## Na2O2Zn [P21/c]
HSE results
calculated band gap Eg: 3.12 eV

## Sr2MnS2F2 [P-4m2]
HSE results
calculated band gap Eg: 3.83 eV